{"formula": "tetragonal Lu5OSi3", "sg": "#140", "xc": "r²SCAN", "ΔE_hull [meV/atom]": 34, "E_coh [eV/atom]": 5.60, "DOS(E_F) [per eV per atom]": 0.49, "unenhanced Sommerfeld coefficient γ [mJ/(mol K²)]": 10.35, "theoretical density [g/cm^3]": 8.85}
{"formula": "Heusler AlCo2Nb", "case": "(110) surface plane, 6.3 Å film", "xc": "PBEsol+DMFT", "γ [mJ/(mol K²)]": 13.876}